Simulation summary

[r2SCAN+D3] orthorhombic Ba₃P₃O₁₀Cl (Pca2₁): conventional cell volume (Z = 4) = 1118 Å³
[DFT-PBEsol] hexagonal Pt₃B (P6₃22): unit cell volume (Z = 2) = 107.5 Å³
[r2SCAN+rVV10] monoclinic KLiPtTe₂ (P2₁/m): unit cell volume = 284.0 Å³, number of atoms in the cell = 10
[DFT-r2SCAN] hexagonal TiNbSnC (P-6m2): unit cell volume (8 atoms) = 122.2 Å³
[DFT-PBEsol] hexagonal CuIn₂GeO₆ (P-6m2): cell volume = 117.0 Å³, number of atoms in the cell = 10
[r2SCAN-L] tetragonal Sr₂SeH₂ (I4/mmm): volume of the unit cell (Z = 2) = 200.9 Å³
[DFT-PBE] SnSiO4 (Pnc2): unit-cell volume = 121.6 Å³, number of formula units Z = 2
[DFT-r2SCAN] tetragonal Mg₂AgIn (P4/mmm): unit-cell volume (4 atoms) = 81.32 Å³, volume per atom = 20.33 Å³
[vdW-DF3-opt2] triclinic Na₂Be₄(B₂O₅)(BO₃)₂ (P1): cell volume (Z = 8) = 1616 Å³, volume per atom = 9.620 Å³
[DFT-HSE06] cubic Mn₆TiO₈ (Fm-3m): volume of the unit cell (60 atoms) = 683.4 Å³, volume per atom = 11.39 Å³
[DFT-PBE] orthorhombic BaSrSn (Pnma): unit cell volume = 502.2 Å³, number of atoms in the cell = 12, volume per atom = 41.85 Å³
[PET-OMat-S (machine-learned potential)] tetragonal Be₁₂Hf (I4/mmm): volume of the conventional unit cell (Z = 2) = 233.3 Å³